First-principles data

| formula | symmetry | case | functional | remark | result |
|---|---|---|---|---|---|
| orthorhombic CaPbO<sub>3</sub> | - | - | DD-r2SCANH with spin-orbit coupling | - | calculated VBM–CBM gap 2.17 eV |
| Mg<sub>9</sub>Ge<sub>5</sub> | R-3, no. 148 | - | r2SCAN shifted to the HSE06 gap | - | refractive index perpendicular to the c axis at 589 nm 5.59; refractive index n<sub>c</sub> at 589 nm 5.43 |
| Fr<sub>2</sub>Mn<sub>2</sub>BrCl<sub>5</sub> | Amm2, no. 38 | +0.8% uniaxial strain parallel to [100] | HSE06 | not the ground state | longest Br–X distance (X = first-shell neighbor) 2.723 Å |
| Sr<sub>2</sub>AgAuO<sub>4</sub> | C2/m, no. 12 | - | r2SCAN | - | average Ag vibrational frequency ω<sub>av</sub> 110 cm-1; average Sr vibrational frequency ω<sub>av</sub> 133 cm-1; average Au vibrational frequency ω<sub>av</sub> 139 cm-1; average O vibrational frequency ω<sub>av</sub> 381 cm-1 |
| Mg2InPN4 | Pmn21 | - | r2SCAN | - | highest lattice vibrational frequency 980 cm-1; highest Γ-point LO phonon wavenumber 980 cm-1; average phonon frequency 468 cm-1; Debye temperature from the mean phonon frequency 898 K; largest gap in the phonon spectrum 122 cm-1; vibrational energy at 0 K 87.1 meV atom⁻¹ |
| La<sub>2</sub>EuRhPt<sub>2</sub>Pb<sub>3</sub> | Amm2, no. 38 | 151Eu Mössbauer parameters | r2SCAN | - | Eu isomer shift relative to EuF<sub>3</sub> -7.7 mm/s; Eu quadrupole interaction eQV_zz 3.83 mm/s; electric field gradient V<sub>zz</sub> at Eu 3.04 ×10²¹ V/m²; (V<sub>xx</sub> − V<sub>yy</sub>)/V<sub>zz</sub> at the Eu site 0.08 |
| Ag<sub>2</sub>CdSnSe<sub>3</sub>S | Cm, no. 8 | point defect F<sub>Se</sub>, 4b (0.12, 0.24, 0.74) | DD-RSH-CAM | - | donor level (0/+) above E<sub>v</sub> 1.10 eV; donor level (0/+) below E<sub>c</sub> 0.01 eV |
| LiGaBr<sub>4</sub> | P2<sub>1</sub>/c, no. 14 | - | r2SCAN+rVV10 | - | E(VB) − E(VB−1) 0.00 eV |
| SrScGa | P4/nmm, no. 129 | - | r2SCAN | doubtful: the gap is so narrow that the bands may be crossed or inverted | calculated VBM–CBM gap 0.07 eV |
| YAg<sub>5</sub>Te<sub>4</sub> | Immm, no. 71 | - | r2SCAN+rVV10 shifted to the HSE06 gap | - | calculated absorption threshold measured from the band-gap energy 0.05 eV; direct absorption onset at α = 10 μm⁻¹ 1.99 eV; direct optical absorption coefficient α at λ = 589 nm 10 per μm; ideal solar cell efficiency for a 0.5 μm thick absorber with direct absorption only 22.0 % |
| La<sub>5</sub>Mo<sub>2</sub>O<sub>12</sub> | P1, no. 1 | - | r2SCAN+U | - | total magnetic moment per atom 0.00 μB per atom |
| Ca2MgSe3 | Immm | - | PBEsol | - | directional harmonic mean hole mass ⟨1/m<sub>h</sub>*⟩⁻¹ 0.375 m_e |
| Ca<sub>2</sub>Ir<sub>3</sub>Ge | R-3m, no. 166 | - | r2SCAN | - | real permittivity ε′ at 633 nm -13; ε<sub>2</sub> at 633 nm 27 |
| BaSiO3 | P212121 | (001) surface, ending in O over Ba | r2SCAN | - | change in distance of the outermost O atoms from the slab midplane on relaxation -0.08 Å |
| Co<sub>2</sub>AgCu<sub>2</sub> | R-3m, no. 166 | - | PBEsol | - | crystallographic density D<sub>x</sub> 9.625 g/cm3; average nearest-neighbour interatomic distance 2.509 Å; lattice parameter along the a axis 2.573 Å; unit-cell edge length c 31.85 Å; Ag-site bond length averaged over the 12 nearest neighbours 2.650 Å |
| Y8CN3S3 | R-3m | - | r2SCAN | metallic, and in good metals electrons carry most of the heat | B/G 1.49; longitudinal wave velocity 6.47 km s⁻¹; speed of sound (transverse waves) 3.85 km s⁻¹; average acoustic velocity 4.26 km s⁻¹; Debye temperature θ<sub>D</sub> 477 K; lower limit of lattice thermal conductivity 1.1 W/m·K |